1. Hg2PoS (I-42d, #122): r²SCAN+rVV10 total spin moment 0.00 μB/formula unit
2. NdPtSi (I41md, #109): r²SCAN (remark: 4f moments left out) net moment 0.00 μB/formula unit
3. WTeO6 (R32): r²SCAN total spin moment per formula unit 0.00 μB
4. BaEuZr2O6 (P4/mmm): HSE06 (remark: the magnetic order is undecided) total magnetic moment 7.0 μB/formula unit
5. IrLi2Se5Te (Pmn21, #31): r²SCAN net magnetic moment 0.00 μB per formula unit
6. S3SeSnV (P3m1, #156): PBEsol+SOC (remark: doubtful: the run may have ended in a false, metastable or unconverged electronic or spin state; another spin order may be lower) net magnetic moment 0.80 μB/formula unit
7. B5Fe3 (P21/m, #11): r²SCAN (remark: the magnetic order is undecided) magnetic moment 3.97 μB/formula unit
8. CuO4PdY (C2/c, #15): PBE magnetic moment 0.2 μB per formula unit
9. AgCrTe2 (R3m, #160): r²SCAN+rVV10 (remark: other calculations of this phase find no net moment) net magnetic moment 3.0 μB per formula unit
10. NaSbTe2 (R-3m, #166): r²SCAN total spin moment 0.00 μB per formula unit
11. antimony arsenide (SbAs) (Imm2, #44): r²SCAN+rVV10 magnetic moment per formula unit 0.00 μB
12. Cu3Si4Ta5 (Cm, #8): PBE total spin moment 0.00 μB/formula unit
13. IrO(OH) (Pnma): r²SCAN+rVV10 total spin moment per formula unit 0.00 μB
14. ZrTi3N4 (R-3m): r²SCAN total magnetic moment 0.00 μB per formula unit
15. CaO6SiTe (P312, #149): SCAN total magnetization 0.00 μB per formula unit
16. CdCu2SSe3Sn (Cm, #8): r²SCAN+rVV10 magnetic moment 0.00 μB per formula unit
17. VFeRu2 (Fm-3m): PBE magnetic moment 4.4 μB/formula unit
18. Co4FeGa2W (I41/amd, #141): r²SCAN total magnetic moment per formula unit 8.0 μB
19. CFe2Si2Sr2 (C2/m, #12): r²SCAN magnetic moment 0.00 μB/formula unit
20. VNi7 (Fm-3m): r²SCAN (remark: doubtful) total magnetic moment 2.43 μB per formula unit
21. Ni4P3 (P4/mmm): r²SCAN M_tot per f.u. 0.00 μB
22. Br6CrCs2Na (Fm-3m, #225): PBE total magnetic moment 0.00 μB per formula unit
23. anti-K2NiF4-type Ba4OSb2: HSE06 total magnetic moment 0.00 μB/formula unit
24. Mg3O4Zn (P63mc, #186): HSE06 magnetic moment 0.00 μB per formula unit